Simulation summary

Fe2ZrAl in Fm-3m / r2SCAN / total spin moment 0.00 μB/formula unit
Tc(SeO3)2 in P2_1/c / r2SCAN / net moment per formula unit 0.00 μB
Y3C12As2 in P-3m1 / rev-vdW-DF2 / net magnetic moment 0.00 μB per formula unit
LiAlF4 in P21/c / HSE06 / magnetic moment 0.00 μB per formula unit
Gd8AgGa7O24 in P21/m / r2SCAN (remark: the magnetic order is undecided) / net moment 0.00 μB/formula unit
yttrium iron oxide (Y6FeO12) in R-3 / HSE06 (remark: another spin order may be lower) / magnetic moment 4.00 μB per formula unit
zirconium tantalum chromium nitride (ZrTa3CrN5) in R3m / r2SCAN (remark: doubtful: two programs disagree under PBEsol; another spin order may be lower) / total spin moment 2.60 μB per formula unit
magnesium tungsten nitride (MgWN2) in P6_3/mmc / r2SCAN+rVV10 / magnetic moment 0.00 μB/formula unit
molybdenum telluride (MoTe2) in P2_1/m / vdW-DF3-opt2 / total spin moment per formula unit 0.00 μB
Mg3FeTe4 in P-4m2 / revPBE / net magnetic moment 0.00 μB per formula unit
Ni3Se4S2 in Pnnm / r2SCAN / total moment μ_tot 0.00 μB per formula unit
Tb3Fe2Si3 in Cmcm / r2SCAN (remark: 4f moments left out) / magnetic moment 0.00 μB/formula unit
K3Ni2O4 in Cmcm / r2SCAN+rVV10 (remark: the magnetic order is undecided) / total magnetic moment per formula unit 1.00 μB
vanadium telluride (VTe2) in P-3m1 / r2SCAN (remark: other calculations of this phase find no net moment) / total spin moment 1.26 μB/formula unit
mercury gallium aluminum selenide (HgGaAlSe4) in I-4 / r2SCAN+rVV10 / total spin moment per formula unit 0.00 μB
cobalt zinc oxide (CoZnO2) in Cm / PBE+U / magnetic moment per formula unit 0.00 μB